PBEsol run on β-beryllium oxide finished: cell volume = 56.81 Å³, number of atoms in the cell = 8
PBEsol run on ordered Hg₀.₂Zn₀.₄Cd₀.₄S₀.₂Te₀.₈ (P1) finished: cell volume (10 atoms) = 294.5 Å³
r²SCAN run on AgZn₂GaTe₄ (I-42m) finished: cell volume = 473.4 Å³, number of atoms in the cell = 16
EAM (force field) run on TaW₂Mo (C2/c) finished: cell volume (Z = 4) = 260.2 Å³
PET-OMat-S (machine-learned potential) run on Pt2Cu (P63/mmc) finished: cell volume = 87.09 Å³, number of atoms in the cell = 6, volume per atom = 14.52 Å³
HSE06 run on cobalt diboride (Pmmn) finished: cell volume (6 atoms) = 45.44 Å³
r²SCAN run on WTi3N4 (Pmm2) finished: cell volume (8 atoms) = 78.21 Å³
r²SCAN run on Cs₂SnH₆ (Fm-3m) finished: cell volume = 714.2 Å³, number of atoms in the cell = 36
HSE06+D3 run on gamma-gallium selenide finished: cell volume (hexagonal axes) = 301.1 Å³, number of atoms in the cell = 12
rev-vdW-DF2 run on ZrSSe (P3m1) finished: cell volume = 71.32 Å³, number of atoms in the cell = 3, volume per atom = 23.77 Å³
r²SCAN run on Hf₂ZrFe₄Ge₄ (Immm) (remark: doubtful) finished: cell volume (22 atoms) = 340.9 Å³, volume per atom = 15.50 Å³
r2SCAN+SOC run on La2PtNiZn4 (Amm2) finished: cell volume = 309.6 Å³, number of atoms in the cell = 16
r2SCAN+D4 run on ThCuPO (P4/nmm) finished: cell volume (8 atoms) = 124.6 Å³, volume per atom = 15.58 Å³
r²SCAN run on Ti₃Nb₂N₅ (Immm) finished: cell volume = 200.5 Å³, number of formula units Z = 2
r²SCAN run on La₄IrSn₂ (C2/m) finished: cell volume (14 atoms) = 438.6 Å³
HSE06 run on Co3PtAl2 (Cm) (remark: doubtful) finished: cell volume (Z = 2) = 159.3 Å³